Calculated properties

HSE06+SOC run on SnZnCu2Se3S (space group Cm) finished: largest principal hole effective mass = 1.4 mₑ, DOS effective mass m*_DOS (holes) = 0.66 mₑ, effective density of states at the valence band edge at room temperature = 1.3e+19 cm^-3
PET-OMat-S (machine-learned potential) run on VAu2 (space group Cmcm), -1.5% biaxial strain in the (001) plane (remark: doubtful) finished: strain energy per atom = 7.180 meV per atom, direction-averaged in-plane stress σip (positive for tension) = -4.832 GPa
DFT (r2SCAN) run on SnPd5Te (space group P4/mmm) finished: lightness (L*) = 80, CIELAB a* = 4, CIELAB b* (+ yellow, − blue) = 6, CIE 1976 a,b chroma = 8
r²SCAN+rVV10 run on CdCa2Sb2 (space group Cmc21) finished: shortest Cd–Sb bond length = 2.82 angstrom, shortest Ca–Sb bond length = 3.13 angstrom
DFT (r2SCAN) run on ordered Sn1.5Si1.5N4 (space group Pm) (remark: doubtful: two programs disagree under PBEsol) finished: enthalpy of formation = -0.4 eV per atom
r²SCAN+rVV10 run on La5As4Se (space group C2/m) finished: worst-axis ρ0λ = 41.5 ×10⁻¹⁶ Ω m²
DFT (r2SCAN) run on PbAl2S4 (space group Cccm) finished: mean atoms-in-molecules (AIM) basin volume for Pb = 25.0 Å3, mean atoms-in-molecules (AIM) basin volume for Al = 5.1 Å3, mean atoms-in-molecules (AIM) basin volume for S = 31.6 Å3
r²SCAN with HSE06 band edges run on CuLaSe2 (space group P21/c), Cu_La finished: (−/2−) thermodynamic transition level above the valence band edge = 0.78 eV, (−/2−) thermodynamic transition level below the conduction band edge = 0.94 eV